First-principles data

formula	symmetry	theory	remark	result
Ta5Zn	P4/mmm	r2SCAN	-	net magnetic moment 0.00 μB/formula unit
Cr₂Ti₂Li₂NaKSe₈	C2/m	r2SCAN	another spin order may be lower	total spin moment 8.0 μB per formula unit
Ga₂Ag₄La	Cmmm	r2SCAN	-	net moment 0.00 μB/formula unit
ZnAg₃	P6̄m2	r2SCAN	-	net magnetic moment 0.00 μB/formula unit
Ba2Sr2TiCoO8	Amm2	SOGGA	another spin order may be lower	total spin moment per formula unit 1.00 μB
Ga₂ScY₂	P4/mbm	r2SCAN	-	magnetic moment 0.00 μB per formula unit
ThMn2Cu2	I4/mmm	r2SCAN	-	magnetic moment per formula unit 0.00 μB
Ba2Fe2OS2F2	I4/mmm	r2SCAN	-	magnetic moment 0.00 μB/formula unit
Ga₂Ir₆B	Fm3̄m	r2SCAN	-	magnetic moment 0.00 μB/formula unit
IrCuBa₂O₆	I4/m	r²SCAN+U	-	magnetic moment 0.00 μB per formula unit
La₈Ge₅Se	I4̄	r2SCAN	-	net magnetic moment 0.00 μB per formula unit
ScNb3O6	R32	HSE06	-	net moment 0.00 μB/formula unit